First-principles data

Within r²SCAN+rVV10, SrMo₃S₄ [#2] is found to have a unit-cell volume (Z = 2) of 322.4 Å³ and a volume per atom of 20.15 Å³.
Lu2GeSe [R-3m] was studied in GGA-PBEsol, where its unit cell volume (hexagonal axes) equals 268.6 Å³ and its number of formula units Z equals 3.
Within r²SCAN, Ga₆AlInAs₇Sb [#8] is found to have a cell volume (32 atoms) of 772.7 Å³.
ordered Mg₀.₅Zn₀.₅O [#141] was studied in WC, where its unit cell volume (16 atoms) equals 153.7 Å³.
TaMo3N4 [P-3m1] was studied in N12, where its volume of the unit cell (8 atoms) equals 79.39 Å³ and its volume per atom equals 9.923 Å³.
Within r²SCAN, Cr6Pt [C2/m] is found to have a volume of the unit cell (42 atoms) of 565.3 Å³.
Al₃In₂NAs₃Sb [#8] was studied in GGA-PBEsol, where its conventional cell volume (20 atoms) equals 449.4 Å³ and its volume per atom equals 22.47 Å³.
Within PET-OMat-S (machine-learned potential), MnFe₂Al [#123] is found to have a volume of the unit cell of 48.53 Å³ and a number of atoms in the cell of 4.
Ni₃In₂Ge [#191] was studied in r²SCAN, where its unit cell volume equals 96.30 Å³, its number of formula units Z equals 1 and its volume per atom equals 16.05 Å³.
hafnium pyroarsenate (HfAs₂O₇) [#5] was studied in r²SCAN, where its unit cell volume equals 282.0 Å³, its number of formula units Z equals 2 and its volume per atom equals 14.10 Å³.
Within GGA-PBEsol, LiZn₂O₃ [#15] is found to have a unit cell volume (Z = 8) of 437.2 Å³.
Within r²SCAN, SrCu₂RhN₃ [#25] is found to have a unit cell volume of 315.4 Å³ and a number of atoms in the cell of 21.
Within PET-MAD-S 1.6 (machine-learned potential), In2GaAsSb2 [P3m1] is found to have a unit-cell volume (Z = 1) of 184.2 Å³.
Within PBE0, Li₂MoO₃(TeO₃) [#14] is found to have a cell volume V of 490.8 Å³, a number of formula units Z of 4 and a volume per atom of 12.27 Å³.
Within PET-OMat-S (machine-learned potential), Ta₂Se₃ [#11] is found to have a cell volume V (Z = 2) of 205.0 Å³ and a volume per atom of 20.50 Å³.
In2Al5 [C2/m] was studied in GGA-PBEsol, where its unit cell volume (14 atoms) equals 271.8 Å³.
SnSSe [C2/c] was studied in r²SCAN+D3(BJ), where its volume of the conventional unit cell (Z = 8) equals 592.8 Å³ and its volume per atom equals 24.70 Å³.
Within r²SCAN+rVV10, ScAlBr₆ [#146] is found to have a volume of the conventional unit cell (hexagonal axes, Z = 3) of 683.0 Å³ and a volume per atom of 28.46 Å³.
Hg₃BiClI₂ [#6] was studied in r²SCAN+SOC, where its cell volume (Z = 1) equals 263.8 Å³.
TaNbMo [#156] was studied in r²SCAN, where its conventional cell volume (Z = 1) equals 51.40 Å³ and its volume per atom equals 17.13 Å³.
tungsten mononitride (WN) [#62] was studied in GGA-PBEsol, where its cell volume (Z = 4) equals 79.99 Å³.
Within GGA-PBEsol, La₆C₂BiSb [#225] is found to have a conventional cell volume of 1082 Å³, a number of formula units Z of 4 and a volume per atom of 27.05 Å³.
Within PBE+U, InFeTiO₅ [#2] is found to have a cell volume (Z = 2) of 184.8 Å³.
Within r²SCAN, BaAuZn₂ [#63] is found to have a unit cell volume of 395.0 Å³, a number of atoms in the cell of 16 and a volume per atom of 24.69 Å³.